Calculated properties

With PET-OMAD-S (machine-learned potential), we obtain for PdPtTe2 in R3m, no. 160 a unit-cell volume (hexagonal axes) of 266.1 Å³ and a number of atoms in the cell of 12.
Calculations on As4SeS in P-3m1, no. 164 with optPBE-vdW yield a unit-cell volume (12 atoms) of 271.4 Å³.
Calculations on ScHf6N8 in Fm-3m, no. 225 with r²SCAN yield a unit-cell volume (Z = 4) of 721.8 Å³ and a volume per atom of 12.03 Å³.
Calculations on Ra2ScSbO6 in Fm-3m, no. 225 with GGA-PBEsol yield a unit-cell volume of 570.1 Å³, a number of atoms in the cell of 40 and a volume per atom of 14.25 Å³.
With r²SCAN, we obtain for CaScH5 in C2/c, no. 15 a unit-cell volume (28 atoms) of 280.0 Å³.
Calculations on delta1-MoN with r²SCAN yield a unit-cell volume of 20.23 Å³ and a number of atoms in the cell of 2.
Calculations on TiNbNi8Ga2 in P-1, no. 2 with GGA-PBEsol yield a unit-cell volume of 141.7 Å³ and a number of formula units Z of 1.
Calculations on O in Pnnm, no. 58 with rev-vdW-DF2 yield a unit-cell volume of 296.7 Å³ and a number of atoms in the cell of 24.
With MACE-MPA-0 (machine-learned potential), we obtain for TaTiAl10 in R-3 a unit-cell volume (hexagonal axes, Z = 3) of 569.0 Å³ and a volume per atom of 15.81 Å³.
With GGA-PBE, we obtain for SnSi3Ge4 in P3m1, no. 156 a unit-cell volume of 190.4 Å³, a number of formula units Z of 1 and a volume per atom of 23.80 Å³.
Calculations on Mg2In4AlZnSn4 in I222, no. 23 with PET-MAD-S 1.6 (machine-learned potential) yield a unit-cell volume of 590.9 Å³, a number of formula units Z of 2 and a volume per atom of 24.62 Å³.
With r²SCAN+rVV10, we obtain for TaHPo2 in R3m, no. 160 a unit-cell volume (hexagonal axes) of 264.7 Å³, a number of atoms in the cell of 12 and a volume per atom of 22.06 Å³.
Calculations on NbMo4Si in Amm2, no. 38 with r²SCAN+SOC yield a unit-cell volume of 184.9 Å³ and a number of atoms in the cell of 12.
Calculations on Sr2Ca2Sb2S in I4/mmm, no. 139 with MACE-MPA-0 (machine-learned potential) yield a unit-cell volume (Z = 2) of 467.5 Å³.
With MACE-MPA-0+D3(BJ) (machine-learned potential), we obtain for Cd3Se2Te in P3m1, no. 156 a unit-cell volume (6 atoms) of 185.7 Å³.
With PET-OMAD-S (machine-learned potential), we obtain for ZrSn3C4 in P-43m, no. 215 a unit-cell volume of 129.0 Å³ and a number of formula units Z of 1.
With r²SCAN+rVV10, we obtain for Zr2N2Te in C2/c, no. 15 a unit-cell volume of 375.2 Å³ and a number of atoms in the cell of 20.
With GGA-PBE, we obtain for Na3TaSe4 in I-43m, no. 217 a unit-cell volume of 427.2 Å³, a number of formula units Z of 2 and a volume per atom of 26.70 Å³.
Calculations on RbBa3Ir6O19 in P-3m1, no. 164 with r²SCAN yield a unit-cell volume (Z = 2) of 827.1 Å³ and a volume per atom of 14.26 Å³.
Calculations on Cu3PAs in Pmm2, no. 25 with GGA-PBEsol yield a unit-cell volume of 79.42 Å³, a number of formula units Z of 1 and a volume per atom of 15.88 Å³.
Calculations on CsErSe4 in P4/nbm with GGA-PBEsol (remark: not the ground state) yield a unit-cell volume (12 atoms) of 338.2 Å³.
Calculations on Al3As2Sb in P3m1, no. 156 with DFT-LDA yield a unit-cell volume of 145.7 Å³, a number of atoms in the cell of 6 and a volume per atom of 24.28 Å³.
Calculations on Sn3Pb3Si4Ge2 in Cm, no. 8 with HISS yield a unit-cell volume of 672.2 Å³ and a number of atoms in the cell of 24.
Calculations on Sc3Ag4Ge4 in Immm, no. 71 with r²SCAN yield a unit-cell volume of 407.9 Å³, a number of atoms in the cell of 22 and a volume per atom of 18.54 Å³.
Calculations on AlBNP in R3m, no. 160 with PET-OMAD-S (machine-learned potential) yield a unit-cell volume (hexagonal axes, Z = 3) of 136.9 Å³ and a volume per atom of 11.41 Å³.
With r²SCAN+D3(BJ), we obtain for Hf2ZrSe4Te2 in P3m1 a unit-cell volume of 244.2 Å³ and a number of atoms in the cell of 9.
With HSE, we obtain for diamond cubic Si a unit-cell volume of 160.7 Å³ and a number of atoms in the cell of 8.
Calculations on CaCu3Pt3O8 in R3 with r²SCAN yield a unit-cell volume (hexagonal axes, Z = 3) of 518.4 Å³ and a volume per atom of 11.52 Å³.
With r²SCAN, we obtain for AgTi7 in Fm-3m, no. 225 a unit-cell volume of 553.8 Å³, a number of formula units Z of 4 and a volume per atom of 17.30 Å³.
With optB88-vdW, we obtain for Hf3ZrO8 in Cmmm, no. 65 a unit-cell volume (24 atoms) of 258.8 Å³.
With r²SCAN+rVV10, we obtain for Gd3NSe3 in Pnma a unit-cell volume (28 atoms) of 659.7 Å³.
With GGA-PBEsol, we obtain for RbCuH2 in Fd-3m, no. 227 a unit-cell volume (Z = 8) of 459.8 Å³.